DFT results

## Nd2Br3 [C2/m]
r²SCAN+rVV10 results
nearest neighbours (Nd–Br): 2.92 Å

## RhCoV2 [P4/mmm]
DFT-r2SCAN results
nearest neighbours (V–Co): 2.52 Å
nearest neighbours (V–Rh): 2.64 Å

## Pb2SrI6 [C2/m]
r²SCAN+rVV10 results
nearest neighbours (Pb–I): 3.23 Å
nearest neighbours (Sr–I): 3.27 Å

## C11H10AgF3N6O3S [P-1]
r²SCAN+rVV10 results
nearest neighbours (C–H): 1.08 Å
nearest neighbours (C–N): 1.33 Å
nearest neighbours (C–F): 1.34 Å
nearest neighbours (N–N): 1.35 Å
nearest neighbours (O–S): 1.45 Å
nearest neighbours (Ag–N): 2.24 Å

## Ba4Ag2O [I4/mmm]
DFT-r2SCAN results
nearest neighbours (Ba–O): 2.66 Å
nearest neighbours (Ba–Ag): 3.36 Å

## Y2Ir3CuGa4 [P-4m2]
DFT-r2SCAN results
nearest neighbours (Cu–Ga): 2.47 Å
nearest neighbours (Ir–Ga): 2.47 Å
nearest neighbours (Y–Ir): 3.07 Å

## Fe2ThC2 [I4/mmm]
DFT-r2SCAN results
nearest neighbours (Fe–C): 1.96 Å
nearest neighbours (Th–C): 2.89 Å

## Pt6NiBa2P [R-3m]
DFT-r2SCAN results
nearest neighbours (Pt–P): 2.35 Å
nearest neighbours (Ni–Pt): 2.54 Å
nearest neighbours (Ba–Pt): 3.37 Å